First-principles data

## HfMn2Ni9 [P4/mmm], -0.75% uniaxial strain along [100]
DFT (PBEsol) results
density of states within about 0.4 eV of the Fermi level: 0.951 states/eV per atom
spin polarisation near the Fermi level: 16.80 %
largest spin moment on one atom: 3.156 μB
energy relative to the unstrained cell: 0.385 meV/atom
uniaxial stress, positive in tension: -1.319 GPa

## Cu1 Ni2 O6 Sb1 [R3, no. 146]
r2SCAN+U shifted to the HSE06 gap results
refractive index at long wavelengths: 2.79
electronic permittivity: 7.78
refractive index at 589 nm: 2.19
birefringence at long wavelengths: 0.069
birefringence at 589 nm: 0.050
onset of direct absorption at 1 per μm: 1.64 eV